Crystal, Symmetry, Case, Theory, Result
MoRu7, P-6m2, -, r2SCAN with the coupling to phonons, Sommerfeld constant from r2SCAN with any spin-orbit coupling correction included 24.41 mJ/(mol K²)
Pt6ZnIn, "P4/mmm, tetragonal", -, "Eliashberg theory (on r2SCAN's linear response, with PBEsol's spin-orbit correction)", "Sommerfeld constant from r2SCAN with any spin-orbit coupling correction included 26.00 mJ/(mol K²); r2SCAN superconducting critical temperature from the anisotropic Eliashberg equations with any spin–orbit coupling (SOC) correction applied 1.4 K; electron-phonon coupling constant 0.55; superconducting transition temperature from isotropic Eliashberg theory 1.2 K; London magnetic penetration depth of the defect-free crystal 57 nm; ξ_clean (r²SCAN, incl. spin-orbit coupling correction, if any) 248 nm"
Ni2GaGe, "Fm-3m, cubic", spin-orbit: if heavy, r2SCAN with the coupling to phonons, Sommerfeld constant from r2SCAN with any spin-orbit coupling correction included 6.26 mJ/(mol K²)
Y2Rh3Ga5, "Ibam, orthorhombic", -, r2SCAN with the coupling to phonons, Sommerfeld constant from r2SCAN with any spin-orbit coupling correction included 10.54 mJ/(mol K²)
Ca2Pd3Sb4, "I4/mmm, tetragonal", -, "Eliashberg theory (on r2SCAN's linear response, with PBEsol's spin-orbit correction)", "Sommerfeld constant from r2SCAN with any spin-orbit coupling correction included 15.96 mJ/(mol K²); r2SCAN superconducting critical temperature from the anisotropic Eliashberg equations with any spin–orbit coupling (SOC) correction applied 2.6 K; electron-phonon coupling constant 0.70; superconducting transition temperature from isotropic Eliashberg theory 2.2 K; relative spread of the superconducting gap over the Fermi surface (r2SCAN, with any SOC correction) 84 %; clean-limit London penetration depth (r2SCAN, with any spin-orbit correction) 71 nm"
yttrium(II) oxide, "R-3m, rhombohedral", -, r2SCAN with the coupling to phonons, Sommerfeld constant from r2SCAN with any spin-orbit coupling correction included 0.93 mJ/(mol K²)
Sr3Ni2Cu4P6, "Immm, orthorhombic", -, r2SCAN with the coupling to phonons, Sommerfeld constant from r2SCAN with any spin-orbit coupling correction included 17.45 mJ/(mol K²)
Ba2TaNb4O9, "P4/mmm, tetragonal", -, "Eliashberg theory (on r2SCAN's linear response, with PBEsol's spin-orbit correction)", "Sommerfeld constant from r2SCAN with any spin-orbit coupling correction included 6.25 mJ/(mol K²); r2SCAN superconducting critical temperature from the anisotropic Eliashberg equations with any spin–orbit coupling (SOC) correction applied 1.8 K; electron-phonon mass enhancement parameter λ at the r2SCAN level, after any spin-orbit coupling correction 0.22; isotropic Eliashberg Tc (r2SCAN, SOC-corrected where applicable) 0.0 K; electron–phonon coupling constant times mean square phonon energy 373 meV²; α²F-weighted log-average phonon energy from r2SCAN, including any correction for SOC 32.5 meV"